First-principles data

Crystal; Symmetry; Method; Remark; Total spin moment [μB per formula unit]
PuGa2Al2; #139; PBE; -; 0.00
Ir3ZnGa2; #123; PBEsol; -; 0.00
La4In2O9; #12; r2SCAN; -; 0.00
CrAl3; #139; r²SCAN+SOC; not the ground state; 2.10